DFT results

* intermetallic Hf4AgCu in P4/mmm, No. 123: vdW-DF-cx cell volume V (Z = 1) 114.7 Å³
* Na2CuF4 in P21/c: r²SCAN+U cell volume V (Z = 2) 167.4 Å³, volume per atom 11.96 Å³